Calculated properties

r2SCAN run on Sr2AgCuSe2F2 [P-4m2] finished: electric field gradient Vzz at Cu = -0.48 ×10²¹ V/m², quadrupole asymmetry parameter for copper = 0.00, magnitude of e²qQ/h at the Cu site = 2.57 MHz, highest nuclear quadrupole resonance frequency of copper = 1.29 MHz, electric field gradient Vzz at Se = 5.31 ×10²¹ V/m², quadrupole asymmetry parameter for selenium = 0.33
r2SCAN run on zirconium oxide (ZrO₂) [Pnma] finished: number of electrons in occupied 4d states per Zr atom = 1.7, centre of gravity of the occupied Zr 4d states with respect to the top of the valence band = -3.09 eV, number of electrons in occupied 2p states per O atom = 4.9, centre of gravity of the occupied O 2p states with respect to the top of the valence band = -2.11 eV
r2SCAN run on V₃Ir₅ intermetallic [Amm2] finished: net spin moment = 0.00 μB/atom
r2SCAN+SOC run on Te2SO7 [Pmn21], electrons finished: peak thermoelectric power factor per relaxation time at room temperature = 15 ×10¹⁰ W/(m K² s), peak thermoelectric power factor per relaxation time at 600 K = 29 ×10¹⁰ W/(m K² s), peak thermoelectric power factor per relaxation time at 900 K = 35 ×10¹⁰ W/(m K² s)
r2SCAN run on ZrRhCuSn intermetallic [F4̄3m] finished: interband ε2 at 3 eV = 14, interband ε2 at 5 eV = 11
PBEsol run on V₃TiC₄ (vanadium titanium carbide) [Cmmm] finished: ρ(300 K) = 31.9 μΩ cm
r2SCAN run on La₃Rh₃Si₂ (lanthanum rhodium silicide) [Pnma] finished: 5d-projected local density of states at the Fermi level per eV per lanthanum atom = 0.69, 4f-projected local density of states at the Fermi level per eV per lanthanum atom = 0.072, 4d-projected local density of states at the Fermi level per eV per rhodium atom = 0.32, 3p-projected local density of states at the Fermi level per eV per silicon atom = 0.32
r2SCAN run on Hf3NbC4 [Cmmm] finished: Re εr at 633 nm wavelength = 9.5, ε2 at 633 nm = 9.6
r2SCAN run on Ca2LaMg5 [I4/mmm] finished: average Bader volume of Ca = 17.8 Å³, average Bader volume of La = 34.6 Å³, average Bader volume of Mg = 32.2 Å³
r2SCAN, harmonic run on YTaB4 [P6/mmm] finished: min. optical phonon freq. at Γ (DFT-r2SCAN, neg. if imag.) = 170 cm⁻¹, r2SCAN frequency of the highest-lying Γ phonon before the LO-TO correction = 775 cm⁻¹, r2SCAN frequency of the softest cell-doubling mode (imaginary shown as negative) = 93 cm⁻¹, frequency of the most unstable phonon mode from r2SCAN (negative, or 0 if all modes are stable) = 0 cm⁻¹, highest frequency in the r²SCAN phonon dispersion = 795 cm⁻¹, mode-averaged phonon frequency ω_avg from the r2SCAN meta-GGA = 470 cm⁻¹
r2SCAN with HSE06 band edges run on LiGeBO₄ [I4̄], Pm-on-Li substitution (Pm_Li) (remark: further charges may be stable; 4f levels left out) finished: (2+/0) CTL above the VBM = 4.42 eV, (2+/0) CTL below the CBM = 2.36 eV
r2SCAN run on Ta₃WB₄ (tantalum tungsten boride) [Pm] finished: reflectivity for light of wavelength 450 nm = 47 %, reflectivity for light of wavelength 550 nm = 51 %, reflectivity for light of wavelength 633 nm = 53 %, reflectivity for light of wavelength 650 nm = 54 %
r2SCAN+rVV10 run on CaMn₈S₁₆ (calcium manganese sulfide) [P3̄m1] finished: vibrational Helmholtz free energy at 50 K = 42 meV/atom, vibrational Helmholtz free energy at 100 K = 40 meV/atom, vibrational Helmholtz free energy at 200 K = 27 meV/atom, vibrational Helmholtz free energy at 298 K = 5 meV/atom, vibrational Helmholtz free energy at 600 K = -105 meV/atom, vibrational Helmholtz free energy at 1000 K = -309 meV/atom
r2SCAN run on Zr₁₂InAl₃ intermetallic [P4/mmm] finished: ρ(300 K) = 45.0 μΩ cm
r2SCAN+rVV10 run on Tl₂TeS₈ [P1̄] finished: ΔE_hull = 86 meV/atom, cohesive energy = 2.96 eV/atom, mass density = 4.23 g/cm³, formation enthalpy with spin-orbit coupling = -0.041 eV/atom
r2SCAN run on NaSr₂AlP₃ (sodium strontium aluminum phosphide) [C2/m] finished: K/μ = 1.51, speed of sound (longitudinal) = 5.46 km s⁻¹, shear wave velocity = 3.23 km s⁻¹, Debye velocity = 3.58 km s⁻¹, Debye temperature TD = 370 K, minimum lattice thermal conductivity = 0.80 W/mK
r2SCAN run on La₂Co₂Cl (lanthanum cobalt chloride) [P6̄m2] finished: formation energy per atom = -0.83 eV/atom
r2SCAN run on LaNi2B2C [I4/mmm] finished: λep = 0.32, partial λ of the lowest three phonon branches relative to λ_tot = 28 %, critical temperature for superconductivity = 0.00 K, Tc^aniso = 0.15 K, electronic specific heat coefficient γ including electron-phonon enhancement = 6.5 mJ/(K² mol of formula units), total density of states at EF (spin up + spin down) = 0.35 per eV per atom
r2SCAN+SOC run on TiVMn₂ intermetallic [P4/mmm] finished: magnetocrystalline anisotropy coefficient = 0.075 MJ/m³, magnetic anisotropy ΔE = 0.0083 meV per magnetic atom, magnetocrystalline anisotropy field μ₀H_A = 0.88 T, magnetic hardness parameter = 1.43, theoretical maximum energy product = 9 kJ/m³, μ₀M_spin = 0.21 T
rVV10 run on C₆H₄BrNO₂ [P1], at 2 GPa (remark: doubtful) finished: directionally averaged hole effective mass (harmonic mean) = 2.256 m_e
r2SCAN+rVV10 run on amorphous Si66Ti25Sr9 oxide (remark: a learned potential made the glass) finished: clamped-ion relative permittivity = 2.76, static relative permittivity = 7.05
HSE06 run on Hg₂ZnO₂ (mercury zinc oxide) [C2] finished: computed band gap = 0.25 eV
r2SCAN run on Mg₅Pd₂Sn₄ intermetallic [Pbam], recoil-free γ-ray resonance absorption by tin-119 finished: site-averaged isomer shift δIS (CaSnO₃ or SnO₂ reference) = 2.27 mm/s
r2SCAN+rVV10 run on P4/nmm InBi(001) on Pm-3m Ca3PN(100) finished: d_min (film–substrate) = 2.22 angstrom, interface dipole = 1.78 eV